First-principles data

At the DFT-r2SCAN level, VP4 in C2/c shows a magnetic moment per atom of 0.00 Bohr magnetons per atom.

At the r²SCAN+D4 level, trigonal CdO₂Sr in P3₁21 shows a conduction-band effective mass of 0.38 m0.

At the DFT-r2SCAN level, LuCu2 in Imma (remark: metallic, and in good metals electrons carry most of the heat) shows a bulk modulus divided by modulus of rigidity of 4.16, a longitudinal wave speed cL of 3.63 km s⁻¹, a shear-wave speed cs of 1.55 km s⁻¹, an average elastic wave velocity vm of 1.75 km s⁻¹, a Debye temp. of 204 K and a minimum lattice thermal conductivity κ_min of 0.58 W/m-K.

According to r²SCAN with HSE06 band edges, the Vac_Mg defect in orthorhombic Mg₃MoN₄ in Pmn2₁ (site 2a at 0 0.16 0) (remark: further charges may be stable) has a no-phonon line energy for electron trapping by the defect in charge state -1 of 2.78 eV, a reorganisation energy λ for electron capture by a centre of charge -1 of 0.50 eV, an average vibrational quantum for electron capture by a centre of charge -1 of 72 meV, a lower bound on the HR factor for electron capture at charge -1 of 6.9, a classical energy barrier to non-radiative electron capture by the defect in charge state -1 of 2.61 eV and an emission maximum assuming radiative electron capture by a center of charge -1 of 2.28 eV.

According to rVV10, tetragonal GeNb₄Se₄Si₃ in I4̄2m has a compression modulus of 62 GPa.

According to r²SCAN+rVV10, Na₂Se (111)/ZnPtF₆ (011̄2) has an interface separation energy of 0.42 J m-2, a shortest interatomic distance across the interface of 2.23 Å and an interface dipole potential of -2.43 eV.

According to DFT-PBEsol, rhombohedral Cd₅S₃Se₂ in R3̄m has a lowest optical phonon frequency at Γ (imaginary shown as negative) of 24.23 cm-1.

At the DFT-PBEsol level, monoclinic Cu₂MgSSe₃Si in Cm (on the lattice of Cu2MnSiSSe3) shows a median ħω of optical transitions of 4.726 eV.

According to DFT-HSE06, TlVBr2F in P4/mmm has a largest unsigned sphere-projected magnetic moment among vanadium sites of 2.20 μ_B.

At the DFT-r2SCAN level, hexagonal AlGd₃MnS₇ in P6₃ shows an average part of the total spin magnetisation attributed to each Gd site of 6.99 μ_B and an average part of the total spin magnetisation attributed to each Mn site of 4.76 μ_B.

At the DFT-HSE06 level, SrNb2F11 in Ibam shows a largest unsigned sphere-projected magnetic moment among niobium sites of 0.24 μ_B.

According to DFT-r2SCAN, monoclinic H₁₀Mg₃Sr₂ in C2/m has an electron effective mass along b of 0.45 m0, an electron effective mass at 6° from the c axis of 0.74 m0 and a me* at 6° from the (100) plane normal of 1.9 m0.